First-principles data

monoclinic MgGeO₄H₂ (P2₁/c, #14) by r2SCAN -> density 4.38 g/cm³, energy above competing phases 33 meV/atom, cohesive energy 4.54 eV/atom
beta-BeO by r2SCAN -> density 2.92 g/cm³, energy above competing phases 15 meV/atom, cohesive energy 6.28 eV/atom [experiment: density = 2.69 g/cm³ (rutile, high-temperature form, above about 2050 C); BeO (P63mc): cohesive energy = 6.07 eV per atom (atomization enthalpy at 298 K, from measured heats, thermochemical cycle)]
W4Fe3Co2Si3 (Amm2) by r2SCAN -> density 12.49 g/cm³, cohesive energy 5.99 eV/atom, states at Fermi level 0.64 per eV per atom
LiHS (Pmc21) by r2SCAN+rVV10 -> density 1.44 g/cm³, cohesive energy 3.21 eV/atom [experiment: LiHS (P42/mmc): density = 1.38 g/cm³]